First-principles data

C$_{6}$H$_{4}$Ag$_{2}$N$_{4}$ (P2$_{1}$/c) by r²SCAN+rVV10 => formation energy relative to the convex hull 310 meV per atom, energy of cohesion 4.90 eV/atom, mass per unit volume 3.33 g/cm^3
V2O4(OH) (C2/m) by r²SCAN+U => formation energy relative to the convex hull 30 meV per atom, mass per unit volume 3.24 g/cm^3
Cu$_{2}$AuBr$_{8}$ (C2/m) by r²SCAN+U+rVV10 => formation energy relative to the convex hull 111 meV per atom, mass per unit volume 4.85 g/cm^3, ΔH$_{f}$ (incl. SOC) -0.198 eV/atom
NaHg$_{2}$GaF$_{8}$ (P2/m) by r2SCAN meta-GGA => formation energy relative to the convex hull 42 meV per atom, energy of cohesion 3.24 eV/atom, mass per unit volume 6.15 g/cm^3, ΔH$_{f}$ (incl. SOC) -2.244 eV/atom
CaMoO3(SeO3) (P-1) by r2SCAN meta-GGA => formation energy relative to the convex hull 0.0 meV per atom, energy of cohesion 5.13 eV/atom, mass per unit volume 4.33 g/cm^3
In$_{6}$Ga$_{3}$Br$_{14}$ (P3) by r²SCAN+rVV10 => formation energy relative to the convex hull 54 meV per atom, energy of cohesion 2.78 eV/atom, mass per unit volume 4.47 g/cm^3
Tl$_{3}$Sc$_{2}$PuS$_{6}$ (C2/m) by r2SCAN meta-GGA => formation energy relative to the convex hull 11 meV per atom, energy of cohesion 4.51 eV/atom, mass per unit volume 6.39 g/cm^3, ΔH$_{f}$ (incl. SOC) -1.524 eV/atom
SbCl$_{4}$F (I$\bar{4}$) by r²SCAN+rVV10 => formation energy relative to the convex hull 0.0 meV per atom, energy of cohesion 2.72 eV/atom, mass per unit volume 2.96 g/cm^3, ΔH$_{f}$ (incl. SOC) -1.226 eV/atom
Bi$_{3}$AlTe$_{6}$ (Cmc2$_{1}$) by r²SCAN+rVV10 => formation energy relative to the convex hull 106 meV per atom, energy of cohesion 2.87 eV/atom, mass per unit volume 6.88 g/cm^3, ΔH$_{f}$ (incl. SOC) -0.161 eV/atom
Ba$_{2}$LuNbO$_{6}$ (Fm$\bar{3}$m) by r2SCAN meta-GGA => formation energy relative to the convex hull 0.0 meV per atom, energy of cohesion 6.60 eV/atom, mass per unit volume 7.19 g/cm^3
CdC$_{10}$N$_{2}$H$_{8}$Br$_{2}$ (Cmmm) by r²SCAN+rVV10 => formation energy relative to the convex hull 193 meV per atom, energy of cohesion 4.90 eV/atom, mass per unit volume 2.53 g/cm^3
scheelite-type LiBiF$_{4}$ by r2SCAN meta-GGA => formation energy relative to the convex hull 0.0 meV per atom, energy of cohesion 4.03 eV/atom, mass per unit volume 6.22 g/cm^3, ΔH$_{f}$ (incl. SOC) -2.695 eV/atom